{"compound": "HfNbSe3Te", "space_group": "Pm", "method": "r2SCAN+rVV10", "volume of the unit cell (12 atoms) [Å³]": 296.5}